Calculated properties

Ba6SrZr(BO3)6 (space group R-3) by r2SCAN meta-GGA -> nearest neighbours (B–O) 1.37 Å, nearest neighbours (Zr–O) 2.09 Å, nearest neighbours (Sr–O) 2.52 Å, nearest neighbours (Ba–O) 2.62 Å
triclinic C$_{14}$H$_{18}$N$_2$O$_3$S (space group P-1) by r2SCAN+rVV10 -> nearest neighbours (H–N) 1.02 Å, nearest neighbours (C–H) 1.08 Å, nearest neighbours (C–O) 1.22 Å, nearest neighbours (C–N) 1.35 Å, nearest neighbours (C–C) 1.38 Å, nearest neighbours (C–S) 1.67 Å
Mg2PtZn (space group I-4m2) by r2SCAN meta-GGA -> nearest neighbours (Mg–Pt) 2.78 Å, nearest neighbours (Mg–Zn) 2.78 Å
orthorhombic La$_2$Cu$_3$Ge$_5$ (space group Ibam) by r2SCAN meta-GGA -> nearest neighbours (Cu–Ge) 2.40 Å, nearest neighbours (La–Ge) 3.13 Å
monoclinic Pb$_2$VO(AsO$_4$)$_2$ (space group P2$_1$/c) by r2SCAN+U -> nearest neighbours (V–O) 1.65 Å, nearest neighbours (As–O) 1.66 Å, nearest neighbours (Pb–O) 2.46 Å
orthorhombic BaAg$_2$SnS$_4$ (space group I222) by r2SCAN meta-GGA -> nearest neighbours (Sn–S) 2.41 Å, nearest neighbours (Ag–S) 2.47 Å, nearest neighbours (Ba–S) 3.33 Å
tetragonal Sn$_4$TeSe$_4$ (space group I4/m) by r2SCAN+rVV10 -> nearest neighbours (Sn–Se) 2.81 Å, nearest neighbours (Sn–Te) 2.99 Å
CsBBr3 (space group Pnnm) by r2SCAN+rVV10 -> nearest neighbours (B–B) 1.70 Å, nearest neighbours (B–Br) 2.07 Å, nearest neighbours (Cs–Br) 3.67 Å